Ni5Si in Cmmm
functional: r2SCAN
ρ: 8.51 g cm⁻³
formation energy ΔEcp relative to the most competing phases: 28 meV atom⁻¹
atomisation energy per atom: 4.92 eV atom⁻¹
DOS at the Fermi level: 0.82 per eV per atom